## Ag<sub>2</sub>Cu<sub>3</sub>Al (space group P2/m, #10)
HSE12 results
density of states within about 0.2 eV of the Fermi energy: 0.194 states/eV per atom

## YTi2Ir2 (space group I4/mmm)
r²SCAN results
V/N: 19.2 Å³ per atom

## AlN, hafnium-for-aluminum substitution adjacent to a lithium-for-aluminum substitution
r²SCAN results
E<sub>rel</sub> (lowest found at r = 4.37 Å, q = -1, zero at the nearest pair): 0.51 eV

## C<sub>14</sub>H<sub>10</sub>N<sub>4</sub> (space group P-1, #2)
r2SCAN+rVV10 results
ΔH<sub>f</sub>: 0.11 eV per atom

## Ba<sub>4</sub>Si<sub>2</sub>Te<sub>5</sub>Se<sub>3</sub> (space group P1, #1)
r2SCAN with spin–orbit coupling results
Seebeck coefficient along the maximum-conductivity direction at zero doping and T = 900 K: 392 uV/K
intrinsic Seebeck coefficient along the second most conductive axis at 900 K: -805 uV/K
intrinsic thermopower along the third most conductive direction at 900 K: 460 uV/K

## Ag<sub>2</sub>Sc<sub>2</sub>S<sub>3</sub>Se (space group C2, #5), +1% biaxial strain in the (001) plane
HSE results
calculated band gap: 2.70 eV

## AsSbSeTe<sub>2</sub> (space group C2/m, #12)
rVV10 results
lowest ω<sub>opt</sub>(Γ) (< 0 if imaginary): 33.87 cm⁻¹

## Cs<sub>4</sub>As<sub>2</sub>S<sub>5</sub> (space group Cm, #8)
r2SCAN+rVV10 results
E above hull: 40 meV per atom
cohesive energy of the solid: 3.25 eV per atom
calculated density: 3.42 g/cm^3

## cubic IrBi3 (space group Im-3)
r2SCAN+rVV10 results
ε<sub>1</sub> at 633 nm: 5.7
imaginary part of the relative permittivity at 633 nm: 35

## Ag<sub>4</sub>Au<sub>5</sub>Zn (space group P4/mmm, #123)
r²SCAN results
ΔH<sub>f</sub>: -0.11 eV per atom

## Sc<sub>3</sub>FeGa<sub>3</sub>Ge<sub>2</sub> (space group P-62m, #189)
r²SCAN results
volume scaling exponent of the magnetic moment: 2.73
K: 97.8 GPa

## Y<sub>3</sub>TiFe<sub>8</sub> (space group R3m, #160)
r2SCAN with spin–orbit coupling results
magnetic anisotropy ΔE: 0.0028 meV per magnetic atom
spin magnetisation: 0.84 T

## Mg<sub>4</sub>RhNi (space group I422, #97)
GGA-PBEsol results
lowest ω<sub>opt</sub>(Γ) (< 0 if imaginary): 71.03 cm⁻¹
phonon-limited in-plane resistivity ρ<sub>ab</sub> at 300 K: 6.211 micro-ohm cm
phonon-limited resistivity along the c axis at 300 K: 12.80 micro-ohm cm
λ<sub>ep</sub>: 0.199
electron mean free path at 300 K: 17.18 nm

## wurtzite BeS, at 3 GPa
HSE results
calculated band gap: 4.56 eV
experiment: BeS (F-43m) at ambient pressure: band gap 5.5 eV

## a-(In<sub>2</sub>O<sub>3</sub>)<sub>0.331</sub>(SnO<sub>2</sub>)<sub>0.621</sub>(Ga<sub>2</sub>O<sub>3</sub>)<sub>0.048</sub>
r2SCAN+rVV10 results
remark: a learned potential made the glass
clamped-ion relative permittivity: 4.37
zero-frequency dielectric constant: 14.8

## (11-20)-oriented NbCrGaC surface (space group P6<sub>3</sub>mc, #186), 6.0 Å film
HSE results
density of states within about 0.2 eV of the Fermi energy: 0.269 states/eV per atom